Computed values

boron monosulfide [#42]; SevenNet-l3i5+D3(BJ) (machine-learned potential); unit cell volume 217.6 Å³; number of atoms in the cell 16; volume per atom 13.60 Å³